First-principles data

Calculations on tetragonal TiRu4Si3 (No. 141) with r2SCAN yield a heat of formation of -0.81 eV/atom.